Calculated properties

YNb3S6 (space group #193), calculated at 600 K / DFT-r2SCAN / median free path of the heat carriers 28 nm / thermal-conductivity-weighted median phonon group velocity 3.3 km/s / median τ of heat-carrying phonons 8.4 ps
TiFeIrGa (space group F-43m), at 600 K / DFT-r2SCAN / median free path of the heat carriers 27 nm / thermal-conductivity-weighted median phonon group velocity 2.7 km/s / median τ of heat-carrying phonons 8.4 ps
brannerite-type CdV2O6, calculated at 600 K / DFT-r2SCAN / median free path of the heat carriers 1.8 nm / thermal-conductivity-weighted median phonon group velocity 2.9 km/s / median τ of heat-carrying phonons 0.73 ps
AgGaSiSe4 (space group #82), calculated at 600 K / r²SCAN+rVV10 / median free path of the heat carriers 23 nm / thermal-conductivity-weighted median phonon group velocity 1.8 km/s / median τ of heat-carrying phonons 12 ps
CaV4O9 (space group P4/n), at 300 K / r²SCAN+U / median free path of the heat carriers 45 nm / thermal-conductivity-weighted median phonon group velocity 3.3 km/s / median τ of heat-carrying phonons 11 ps
LiB(OH)4 (space group Pbca), at 300 K / DFT-r2SCAN / median free path of the heat carriers 21 nm / thermal-conductivity-weighted median phonon group velocity 3.1 km/s
perovskite TbScO3, calculated at 600 K / DFT-r2SCAN / median free path of the heat carriers 14 nm / thermal-conductivity-weighted median phonon group velocity 3.1 km/s / median τ of heat-carrying phonons 4.4 ps
Al2SbP (space group #122), calculated at 300 K / r²SCAN+rVV10 / median free path of the heat carriers 540 nm / thermal-conductivity-weighted median phonon group velocity 3.0 km/s / median τ of heat-carrying phonons 180 ps
Gd2Si2O7 (space group #14), calculated at 300 K / DFT-r2SCAN / median free path of the heat carriers 24 nm / thermal-conductivity-weighted median phonon group velocity 2.6 km/s / median τ of heat-carrying phonons 8.3 ps
Cu3AsS4 (space group #215), calculated at 300 K / DFT-r2SCAN / median free path of the heat carriers 45 nm / thermal-conductivity-weighted median phonon group velocity 2.3 km/s / median τ of heat-carrying phonons 17 ps
β-CuB4O7, calculated at 300 K / DFT-r2SCAN / median free path of the heat carriers 130 nm / thermal-conductivity-weighted median phonon group velocity 5.3 km/s / median τ of heat-carrying phonons 23 ps
Ga2AlSb3 (space group I-4m2), at 300 K / r²SCAN+rVV10 / median free path of the heat carriers 1000 nm / thermal-conductivity-weighted median phonon group velocity 2.4 km/s / median τ of heat-carrying phonons 430 ps
Ca2PtO4 (space group #55), calculated at 600 K / DFT-r2SCAN / median free path of the heat carriers 15 nm / thermal-conductivity-weighted median phonon group velocity 3.1 km/s / median τ of heat-carrying phonons 4.7 ps
Na2Ni(SeO4)2·2H2O (space group #2), calculated at 300 K / r²SCAN+U / median free path of the heat carriers 13 nm / thermal-conductivity-weighted median phonon group velocity 2.7 km/s
MgCr2O4 (space group Fd-3m), at 300 K / r²SCAN+U / median free path of the heat carriers 250 nm / thermal-conductivity-weighted median phonon group velocity 4.4 km/s / median τ of heat-carrying phonons 42 ps
BaHgO2 (space group #166), calculated at 600 K / DFT-r2SCAN / median free path of the heat carriers 25 nm / thermal-conductivity-weighted median phonon group velocity 1.8 km/s / median τ of heat-carrying phonons 14 ps